Simulation summary

ZrSiC2 (P3m1), -4.5% biaxial strain in the (0001) plane, other dimensions held / MACE-MPA-0 (machine-learned potential) / total energy per atom referenced to zero strain: 58.91 meV atom⁻¹ / mean biaxial stress (tension positive): -17.93 GPa
InGaP2 (No. 156), +1.2% uniaxial deformation along [0001] / PET-OMAD-S (machine-learned potential) / total energy per atom referenced to zero strain: 1.407 meV atom⁻¹ / applied uniaxial stress (σ > 0 for tension): 1.612 GPa
D022 VAl3 (I4/mmm), -2.4% uniaxial strain along [110] / MACE-MPA-0 (machine-learned potential) / total energy per atom referenced to zero strain: 7.704 meV atom⁻¹ / applied uniaxial stress (σ > 0 for tension): -7.511 GPa
HfTiB2 (No. 26), -4.5% biaxial (001) strain at constant perpendicular cell length / PET-OMat-S (machine-learned potential) / total energy per atom referenced to zero strain: 81.83 meV atom⁻¹ / mean biaxial stress (tension positive): -27.18 GPa
α-sodium cobalt oxide, +0.8% uniaxial deformation along [1-100] / PBEsol / total energy per atom referenced to zero strain: 0.512 meV atom⁻¹ / applied uniaxial stress (σ > 0 for tension): 2.289 GPa
antifluorite dimagnesium silicide, (001) in-plane biaxial strain of -0.8% / LDA / total energy per atom referenced to zero strain: 1.179 meV atom⁻¹ / mean biaxial stress (tension positive): -1.147 GPa
Co4B3 (C2/c), -0.5% uniaxial strain along [001] / PET-OMat-S (machine-learned potential) / total energy per atom referenced to zero strain: 0.169 meV atom⁻¹ / applied uniaxial stress (σ > 0 for tension): -1.357 GPa
hexagonal close-packed rhenium, (0001) in-plane biaxial strain of -2.4% / PET-OMAD-S (machine-learned potential) / total energy per atom referenced to zero strain: 28.91 meV atom⁻¹ / mean biaxial stress (tension positive): -15.58 GPa
plumbous oxide (No. 31), (010) in-plane biaxial strain of -0.75% / r2SCAN+rVV10 / total energy per atom referenced to zero strain: 0.778 meV atom⁻¹ / mean biaxial stress (tension positive): -0.634 GPa
InGaPAs (No. 156), [1-100]–[11-20] shear strain: +5.4% / WC / total energy per atom referenced to zero strain: 7.189 meV atom⁻¹ / shearing stress (τ): 1.792 GPa
Ag2Nb3S6Te (No. 38), +3% biaxial (001) strain at constant perpendicular cell length / PET-OMAD-S (machine-learned potential) / total energy per atom referenced to zero strain: 21.05 meV atom⁻¹ / mean biaxial stress (tension positive): 5.392 GPa
magnesium aluminium oxide spinel, -1% uniaxial deformation along [001] / rigid-ion Morse (force field) / total energy per atom referenced to zero strain: 0.347 meV atom⁻¹ / applied uniaxial stress (σ > 0 for tension): -1.171 GPa
Al4As3Sb (No. 160), (0001) in-plane biaxial strain of -2% / GFN1-xTB (tight binding) / total energy per atom referenced to zero strain: 7.340 meV atom⁻¹ / mean biaxial stress (tension positive): -2.696 GPa
α-GeTe (R3m), +0.75% biaxial strain in the (0001) plane / r2SCAN / total energy per atom referenced to zero strain: 0.837 meV atom⁻¹ / mean biaxial stress (tension positive): 0.700 GPa
HfSiC2 (No. 160), (0001) in-plane biaxial strain of +1.2% / r2SCAN / total energy per atom referenced to zero strain: 4.004 meV atom⁻¹ / mean biaxial stress (tension positive): 3.978 GPa
zinc blende SnGe, (001) in-plane biaxial strain of +1.6% / MACE-MPA-0 (machine-learned potential) / total energy per atom referenced to zero strain: 2.527 meV atom⁻¹ / mean biaxial stress (tension positive): 0.867 GPa